Calculated properties

* NbYO₄ (I4₁/amd): DFT (PBEsol) conventional cell volume (24 atoms) 344.6 Å³, volume per atom 14.36 Å³
* GaHg₂AgTe₄ (I-42m): r2SCAN meta-GGA conventional cell volume 528.8 Å³, number of atoms in the cell 16
* body-centered cubic Ti: PBE+rVV10L conventional cell volume (2 atoms) 34.05 Å³
* CdCuSb (F-43m): PET-OMat-S (machine-learned potential) conventional cell volume (Z = 4) 258.5 Å³
* Sc₅Zr₃Si₈ (C2): SevenNet-0 (machine-learned potential) conventional cell volume (32 atoms) 575.2 Å³, volume per atom 17.97 Å³
* ordered Ta₀.₅Nb₀.₅WMo₄ (P-1): r2SCAN+SOC conventional cell volume 192.3 Å³, number of atoms in the cell 12
* Si₃Ge₅ (P-43m): optB88-vdW conventional cell volume 181.4 Å³, number of formula units Z 1
* NbTa₂B₆ (P6/mmm): r2SCAN meta-GGA conventional cell volume 82.35 Å³, number of formula units Z 1
* Cu₂PbSiS₄ (P3₂21): r2SCAN meta-GGA conventional cell volume 480.5 Å³, number of formula units Z 3
* NbCu2 (Immm): r2SCAN meta-GGA conventional cell volume (Z = 2) 82.35 Å³
* Al₄CoNiIr₂ (Cmmm): MACE-MPA-0 (machine-learned potential) conventional cell volume 204.9 Å³, number of atoms in the cell 16
* SnO2 (C2221): DFT (PBE) conventional cell volume 563.7 Å³, number of atoms in the cell 24
* Ni3Sn-type Al₃La (P6₃/mmc): B3LYP conventional cell volume 185.4 Å³, number of formula units Z 2, volume per atom 23.18 Å³
* LiC (P6₃/mmc): PET-OMat-S (machine-learned potential) conventional cell volume (4 atoms) 45.70 Å³
* elpasolite Rb2KAlF6 (Fm-3m): DFT (PBE) conventional cell volume (Z = 4) 688.0 Å³
* rocksalt BaTe (Fm-3m): PET-OMat-S (machine-learned potential) conventional cell volume (Z = 4) 356.5 Å³
* Zn₃MgGe₂Si₂O₁₂ (P1): DFT (PBEsol) conventional cell volume 225.8 Å³, number of formula units Z 1
* TiVB4 (P6/mmm): r2SCAN meta-GGA conventional cell volume (Z = 1) 48.72 Å³
* Cu₂GdBSe₄ (P3₁21): r2SCAN+rVV10 conventional cell volume 473.0 Å³, number of formula units Z 3
* chalcopyrite-type CuPN₂: r2SCAN meta-GGA conventional cell volume 153.0 Å³, number of formula units Z 4
* TaSbO₅ (I4mm): MACE-MPA-0+D3(BJ) (machine-learned potential) conventional cell volume 262.8 Å³, number of atoms in the cell 14
* Ga₄Ir₄Ca (Imm2): r2SCAN meta-GGA conventional cell volume 298.6 Å³, number of atoms in the cell 18
* Cs3Fe5O12 (Pm): r2SCAN+U conventional cell volume (20 atoms) 314.6 Å³
* MgLiNaC₂O₆ (R3): DFT (PBE) conventional cell volume (hexagonal axes, 33 atoms) 351.7 Å³, volume per atom 10.66 Å³
* AgRhMg₆ (I4/mmm): DFT (PBEsol) conventional cell volume (16 atoms) 304.3 Å³
* Si₂GeSn (Fmm2): HSE06 hybrid DFT conventional cell volume 405.6 Å³, number of formula units Z 4
* HgAu₂SiS₃Te (Cm): DFT (PBEsol) conventional cell volume (16 atoms) 373.1 Å³, volume per atom 23.32 Å³
* BiSnCu₂Au₂ (Fmm2): r2SCAN meta-GGA conventional cell volume (24 atoms) 460.6 Å³
* LiY3S4 (Pm-3m): r2SCAN meta-GGA conventional cell volume (Z = 1) 165.4 Å³
* NiNbC (P4/nmm): DFT (PBEsol) conventional cell volume 66.90 Å³, number of formula units Z 2
* MgLi₆Na₆O₇ (R-3): r2SCAN+rVV10 conventional cell volume (hexagonal axes, Z = 3) 680.4 Å³, volume per atom 11.34 Å³
* Mo₂Ti₂Hf (I4/mmm): DFT (PBE) conventional cell volume 173.4 Å³, number of formula units Z 2, volume per atom 17.34 Å³